Simulation summary

Zr3TiN4 (I4/mmm) / r2SCAN / G 163 GPa / Young's modulus of elasticity 407 GPa
tetragonal VMoNi2 (P4/mmm, tetragonal) / r2SCAN / G 99.6 GPa / Young's modulus of elasticity 262 GPa / Poisson ratio (ν) 0.32 / ρ_calc 8.97 g/cm^3 / K 241 GPa / universal elastic anisotropy (AU) 2.6
η-Mo3Co3C / r2SCAN / G 102 GPa / Young's modulus of elasticity 269 GPa
Sc6Se2S3 (C2/m) / r2SCAN / G 44.7 GPa / Young's modulus of elasticity 114 GPa / Poisson ratio (ν) 0.28 / ρ_calc 3.99 g/cm^3 / K 86.4 GPa / universal elastic anisotropy (AU) 0.95
monoclinic Y7Al24WO48 (C2, monoclinic) / r2SCAN / G 89 GPa / Young's modulus of elasticity 227 GPa
monoclinic Sc5S6 (C2/m, monoclinic) / PBEsol / G 60 GPa / Young's modulus of elasticity 147 GPa
GdRu4Sn6 (I-42m) / r2SCAN / G 62.9 GPa / Young's modulus of elasticity 163 GPa / Poisson ratio (ν) 0.29 / ρ_calc 9.13 g/cm^3 / K 130 GPa / universal elastic anisotropy (AU) 0.06
triclinic Zn3(AsO4)2·4H2O (P-1, triclinic) / r2SCAN / G 25.2 GPa / Young's modulus of elasticity 65.2 GPa / Poisson ratio (ν) 0.30 / ρ_calc 3.73 g/cm^3 / K 48.5 GPa / universal elastic anisotropy (AU) 0.96
orthorhombic Y3RuZn2 (Cmmm, orthorhombic) / r2SCAN / G 37.0 GPa / Young's modulus of elasticity 95.8 GPa / Poisson ratio (ν) 0.29 / ρ_calc 6.39 g/cm^3 / K 77.3 GPa / universal elastic anisotropy (AU) 0.15
triclinic C11H8Cl2N2OS (P-1, triclinic) / r2SCAN+rVV10 / G 5.8 GPa / Young's modulus of elasticity 15.0 GPa / Poisson ratio (ν) 0.29 / ρ_calc 1.67 g/cm^3 / K 10.3 GPa / universal elastic anisotropy (AU) 3.8
orthorhombic Er3Co2Ge3 (Cmcm, orthorhombic) / r2SCAN / G 70 GPa / Young's modulus of elasticity 172 GPa
orthorhombic Sr2IrAgAl4 (Amm2, orthorhombic) / r2SCAN / G 34.4 GPa / Young's modulus of elasticity 85.3 GPa / Poisson ratio (ν) 0.24 / ρ_calc 5.28 g/cm^3 / K 52.7 GPa / universal elastic anisotropy (AU) 0.81
cubic NbMnFeAl (F-43m, cubic) / r2SCAN / G 66.8 GPa / Young's modulus of elasticity 174 GPa / Poisson ratio (ν) 0.30 / ρ_calc 6.60 g/cm^3 / K 144 GPa / universal elastic anisotropy (AU) 1.8
WOCl3 (P-421m) / r2SCAN+U+rVV10 / G 14 GPa / Young's modulus of elasticity 35 GPa
Re3Fe13 (Amm2) / r2SCAN / G 97 GPa / Young's modulus of elasticity 254 GPa
rhombohedral Na8Si7O18 (R-3m, rhombohedral) / r2SCAN / G 72 GPa / Young's modulus of elasticity 182 GPa
cubic Sc2PdAu (Fm-3m, cubic) / r2SCAN / G 36.3 GPa / Young's modulus of elasticity 98.9 GPa / Poisson ratio (ν) 0.36 / ρ_calc 8.76 g/cm^3 / K 120 GPa / universal elastic anisotropy (AU) 0.14
Ba2ZnS3 (Pnma) / r2SCAN+rVV10 / G 28 GPa / Young's modulus of elasticity 72 GPa
tetragonal Zr4ZnAl (I422, tetragonal) / r2SCAN / G 52.8 GPa / Young's modulus of elasticity 135 GPa / Poisson ratio (ν) 0.28 / ρ_calc 6.19 g/cm^3 / K 104 GPa / universal elastic anisotropy (AU) 0.17
tetragonal La4Zn2O (I4/mmm, tetragonal) / r2SCAN / G 22 GPa / Young's modulus of elasticity 59 GPa
triclinic SbP4O12 (P-1, triclinic) / r2SCAN / G 15.9 GPa / Young's modulus of elasticity 41.2 GPa / Poisson ratio (ν) 0.30 / ρ_calc 3.12 g/cm^3 / K 28.8 GPa / universal elastic anisotropy (AU) 13
orthorhombic VB4 (Immm, orthorhombic) / r2SCAN / G 247 GPa / Young's modulus of elasticity 565 GPa
hexagonal AuNbS2 (P63/mmc, hexagonal) / r2SCAN / G 49.6 GPa / Young's modulus of elasticity 130 GPa / Poisson ratio (ν) 0.31 / ρ_calc 7.82 g/cm^3 / K 103 GPa / universal elastic anisotropy (AU) 2.1
rhombohedral Fe3Co2Al3 (R3m, rhombohedral) / r2SCAN / G 84 GPa / Young's modulus of elasticity 216 GPa